DFT results

## MgSc3GeN5 in P3m1
r²SCAN results
cell volume V (10 atoms): 116.5 Å³

## orthorhombic Cu3SrS4 in No. 65
r²SCAN+D3(BJ)-ATM results
cell volume V (Z = 2): 342.9 Å³

## cubic ZnCuSc2 in No. 225
r²SCAN+rVV10 results
cell volume V (Z = 4): 280.6 Å³

## trigonal NpU2K3O9 in No. 164
r²SCAN results
cell volume V: 238.2 Å³
number of atoms in the cell: 15

## LiLuSi2N4 in P21
r²SCAN results
cell volume V: 177.0 Å³
number of formula units Z: 2

## V5Ni in P-1
r²SCAN results
cell volume V: 76.38 Å³
number of formula units Z: 1

## monoclinic HgCd2Mg2S5 in No. 8
r²SCAN results
cell volume V (20 atoms): 487.2 Å³

## hexagonal YbRbS2 in No. 194
SCAN+rVV10 results
cell volume V (8 atoms): 205.3 Å³